First-principles data

## Dy2O3 (#164)
DFT (r2SCAN) results
electron density of states mass: 1.3 m_e
effective density of conduction states at 300 K: 3.6e+19 per cm³
distance to the next conduction band: 1.64 eV
hole mass: 1.2 m_e
hole density of states mass: 1.2 m_e
effective density of valence states at 300 K: 3.3e+19 per cm³

## C6H5N5 (Cc)
r2SCAN+rVV10 results
electron density of states mass: 8.5 m_e
effective density of conduction states at 300 K: 6.2e+20 per cm³
distance to the next conduction band: 0.00 eV
hole mass: 6.7 m_e
hole density of states mass: 12 m_e
effective density of valence states at 300 K: 1.1e+21 per cm³

## Mn3WO6 (R-3)
r2SCAN+U results
electron density of states mass: 1.1 m_e
effective density of conduction states at 300 K: 2.7e+19 per cm³
distance to the next conduction band of its spin: 0.11 eV
distance to the conduction bottom of the other spin: 0.08 eV
hole mass: 4.5 m_e
hole density of states mass: 4.6 m_e

## C14H8N2S2 (#14)
r2SCAN+rVV10 results
electron density of states mass: 3.5 m_e
effective density of conduction states at 300 K: 1.7e+20 per cm³
distance to the next conduction band: 0.06 eV
hole mass: 1.2 m_e
hole density of states mass: 2.6 m_e
effective density of valence states at 300 K: 1e+20 per cm³

## CsPbNbS4 (#11)
r2SCAN+rVV10 results
electron density of states mass: 4.8 m_e
effective density of conduction states at 300 K: 2.7e+20 per cm³
distance to the next conduction band: 0.00 eV
hole mass: 1.3 m_e
hole density of states mass: 2.1 m_e
effective density of valence states at 300 K: 7.4e+19 per cm³

## Sn2VF6 (#164)
r2SCAN+U results
electron density of states mass: 1.2 m_e
effective density of conduction states at 300 K: 3.2e+19 per cm³
distance to the next conduction band of its spin: 0.56 eV
distance to the next valence band of its spin: 0.00 eV

## Rb3LaPm2Te6 (#12)
r2SCAN+rVV10 results
electron density of states mass: 1.3 m_e
effective density of conduction states at 300 K: 3.9e+19 per cm³
distance to the next conduction band: 0.19 eV
hole mass: 0.62 m_e
hole density of states mass: 1.2 m_e
effective density of valence states at 300 K: 3.3e+19 per cm³

## Zn2MnSe3 (#9)
DFT (r2SCAN) results
electron density of states mass: 0.22 m_e
effective density of conduction states at 300 K: 2.6e+18 per cm³
distance to the next conduction band of its spin: 0.57 eV
hole mass: 1.4 m_e
hole density of states mass: 2.5 m_e
effective density of valence states at 300 K: 1e+20 per cm³

## C11H11N3 (C2)
r2SCAN+rVV10 results
electron density of states mass: 4.4 m_e
effective density of conduction states at 300 K: 2.3e+20 per cm³
distance to the next conduction band: 0.11 eV
hole mass: 10 m_e
hole density of states mass: 9.8 m_e
effective density of valence states at 300 K: 7.8e+20 per cm³

## MoSe6ICl6 (#2)
r2SCAN+U+rVV10 results
electron density of states mass: 3.8 m_e
effective density of conduction states at 300 K: 1.9e+20 per cm³
distance to the next conduction band of its spin: 0.03 eV
distance to the conduction bottom of the other spin: 0.93 eV
hole mass: 1.9 m_e
hole density of states mass: 2.2 m_e

## CsMnBr3 (#194)
r2SCAN+U+rVV10 results
electron density of states mass: 2.7 m_e
effective density of conduction states at 300 K: 1.1e+20 per cm³
distance to the next conduction band of its spin: 0.00 eV
hole mass: 3.4 m_e
hole density of states mass: 6.5 m_e
effective density of valence states at 300 K: 4.1e+20 per cm³

## ZnIn2Te4 (#121)
r2SCAN+rVV10 results
electron density of states mass: 0.32 m_e
effective density of conduction states at 300 K: 4.6e+18 per cm³
distance to the next conduction band: 1.10 eV
hole mass: 0.47 m_e
hole density of states mass: 1.1 m_e
effective density of valence states at 300 K: 2.7e+19 per cm³